First-principles data

Task: estimate the r2SCAN meta-GGA result for BaAgAuZn [R3m].
Answer: average net Bader charge per Ba atom 1.28 e, average net Bader charge per Ag atom -0.48 e, average net Bader charge per Au atom -0.99 e and average net Bader charge per Zn atom 0.20 e

Task: estimate the r2SCAN meta-GGA result for PdPtAuAl [P4mm].
Answer: average net Bader charge per Pd atom -0.86 e, average net Bader charge per Pt atom -1.20 e, average net Bader charge per Au atom -0.10 e and average net Bader charge per Al atom 2.15 e

Q: What does r2SCAN meta-GGA give for CuMgTi(PO4)3 [R3c]?
A: The average net Bader charge per Cu atom is 1.62 e, the average net Bader charge per Mg atom is 1.80 e, the average net Bader charge per Ti atom is 2.44 e, the average net Bader charge per P atom is 3.90 e and the average net Bader charge per O atom is -1.46 e.

Q: What does r2SCAN meta-GGA give for SrCaAg [Pnma]?
A: The average net Bader charge per Sr atom is 1.20 e, the average net Bader charge per Ca atom is 1.14 e and the average net Bader charge per Ag atom is -2.35 e.

Q: What does r2SCAN meta-GGA give for La2YMg3Ir2Pt [Amm2]?
A: The average net Bader charge per La atom is 1.32 e, the average net Bader charge per Y atom is 1.65 e, the average net Bader charge per Mg atom is 1.43 e, the average net Bader charge per Ir atom is -2.62 e and the average net Bader charge per Pt atom is -3.34 e.

Q: What does r2SCAN+U give for CoGaAlO4 [P4122]?
A: The average net Bader charge per Co atom is 1.38 e, the average net Bader charge per Ga atom is 2.01 e, the average net Bader charge per Al atom is 2.56 e and the average net Bader charge per O atom is -1.49 e.

Task: estimate the r2SCAN meta-GGA result for Y2NiIr4P3 [P-4m2].
Answer: average net Bader charge per Y atom 1.81 e, average net Bader charge per Ni atom 0.08 e, average net Bader charge per Ir atom -0.75 e and average net Bader charge per P atom -0.23 e

Task: estimate the r2SCAN meta-GGA result for TaNiIr [P63/mmc].
Answer: average net Bader charge per Ta atom 1.59 e, average net Bader charge per Ni atom -0.46 e and average net Bader charge per Ir atom -1.13 e

Q: What does r2SCAN+U give for NiRhO4 [Cmmm]?
A: The average net Bader charge per Ni atom is 1.51 e, the average net Bader charge per Rh atom is 1.86 e and the average net Bader charge per O atom is -0.84 e.

Task: estimate the r2SCAN+rVV10 result for AgInAs2Se6 [P-31c].
Answer: average net Bader charge per Ag atom 0.37 e, average net Bader charge per In atom 1.20 e, average net Bader charge per As atom 0.50 e and average net Bader charge per Se atom -0.43 e

Task: estimate the r2SCAN+rVV10 result for Tl4Bi2S5 [Pnma].
Answer: average net Bader charge per Tl atom 0.54 e, average net Bader charge per Bi atom 1.34 e and average net Bader charge per S atom -0.97 e

Task: estimate the r2SCAN+rVV10 result for Y3RhTe [P21/m].
Answer: average net Bader charge per Y atom 1.45 e, average net Bader charge per Rh atom -2.81 e and average net Bader charge per Te atom -1.54 e

Task: estimate the r2SCAN meta-GGA result for Ca5P8 [C2/m].
Answer: average net Bader charge per Ca atom 1.46 e and average net Bader charge per P atom -0.91 e

Q: What does r2SCAN+rVV10 give for C18H13BrSe [P-1]?
A: The average net Bader charge per C atom is -0.05 e, the average net Bader charge per H atom is 0.05 e, the average net Bader charge per Se atom is 0.32 e and the average net Bader charge per Br atom is -0.10 e.

Task: estimate the r2SCAN meta-GGA result for BaMg6Ge2 [P4/mmm].
Answer: average net Bader charge per Ba atom 1.21 e, average net Bader charge per Mg atom 0.57 e and average net Bader charge per Ge atom -2.30 e

Q: What does r2SCAN+rVV10 give for Fr6Te2Se [Immm]?
A: The average net Bader charge per Fr atom is 0.73 e, the average net Bader charge per Te atom is -1.45 e and the average net Bader charge per Se atom is -1.48 e.

Q: What does r2SCAN meta-GGA give for Sr2MnPt4Sn3 [P-4m2]?
A: The average net Bader charge per Sr atom is 1.45 e, the average net Bader charge per Mn atom is 0.80 e, the average net Bader charge per Pt atom is -1.31 e and the average net Bader charge per Sn atom is 0.51 e.

Task: estimate the r2SCAN meta-GGA result for Pr3Ni2Ga2 [Pbcm].
Answer: average net Bader charge per Pr atom 1.19 e, average net Bader charge per Ni atom -0.87 e and average net Bader charge per Ga atom -0.92 e

Q: What does r2SCAN meta-GGA give for Fe6NiGe [C2/m]?
A: The average net Bader charge per Fe atom is 0.13 e, the average net Bader charge per Ni atom is -0.39 e and the average net Bader charge per Ge atom is -0.41 e.

Task: estimate the r2SCAN meta-GGA result for Hf6InN [R-3].
Answer: average net Bader charge per Hf atom 0.56 e, average net Bader charge per In atom -1.26 e and average net Bader charge per N atom -2.08 e

Q: What does r2SCAN+U give for Ba4YMo3O12 [Immm]?
A: The average net Bader charge per Ba atom is 1.59 e, the average net Bader charge per Y atom is 2.18 e, the average net Bader charge per Mo atom is 2.43 e and the average net Bader charge per O atom is -1.32 e.

Q: What does r2SCAN+rVV10 give for Cs2RbBr3 [P-3m1]?
A: The average net Bader charge per Cs atom is 0.83 e, the average net Bader charge per Rb atom is 0.84 e and the average net Bader charge per Br atom is -0.84 e.

Q: What does r2SCAN meta-GGA give for SrNi5P2 [Immm]?
A: The average net Bader charge per Sr atom is 1.34 e, the average net Bader charge per Ni atom is -0.02 e and the average net Bader charge per P atom is -0.61 e.

Task: estimate the r2SCAN+rVV10 result for LaAgSb2 [P4/nmm].
Answer: average net Bader charge per La atom 1.52 e, average net Bader charge per Ag atom -0.16 e and average net Bader charge per Sb atom -0.68 e

Task: estimate the r2SCAN meta-GGA result for Y5Ge4 [Cmce].
Answer: average net Bader charge per Y atom 1.61 e and average net Bader charge per Ge atom -2.01 e

Task: estimate the r2SCAN meta-GGA result for Y3Ga3Si [Imm2].
Answer: average net Bader charge per Y atom 1.56 e, average net Bader charge per Ga atom -1.17 e and average net Bader charge per Si atom -1.18 e

Task: estimate the r2SCAN+rVV10 result for Sn2SeCl2 [R-3m].
Answer: average net Bader charge per Sn atom 1.15 e, average net Bader charge per Se atom -0.97 e and average net Bader charge per Cl atom -0.66 e

Task: estimate the r2SCAN+rVV10 result for Cs2ReBrCl5 [I4mm].
Answer: average net Bader charge per Cs atom 0.87 e, average net Bader charge per Re atom 1.77 e, average net Bader charge per Br atom -0.52 e and average net Bader charge per Cl atom -0.60 e

Q: What does r2SCAN+rVV10 give for SrCaAt4 [P2/m]?
A: The average net Bader charge per Sr atom is 1.50 e, the average net Bader charge per Ca atom is 1.50 e and the average net Bader charge per At atom is -0.75 e.

Task: estimate the r2SCAN meta-GGA result for LaPdSn2 [Cmcm].
Answer: average net Bader charge per La atom 1.53 e, average net Bader charge per Pd atom -1.02 e and average net Bader charge per Sn atom -0.26 e

Q: What does r2SCAN meta-GGA give for Sr4PtCu3 [Pmm2]?
A: The average net Bader charge per Sr atom is 1.26 e, the average net Bader charge per Pt atom is -1.77 e and the average net Bader charge per Cu atom is -1.09 e.

Task: estimate the r2SCAN meta-GGA result for FeCoNiGa [F-43m].
Answer: average net Bader charge per Fe atom 0.41 e, average net Bader charge per Co atom -0.19 e, average net Bader charge per Ni atom -0.41 e and average net Bader charge per Ga atom 0.19 e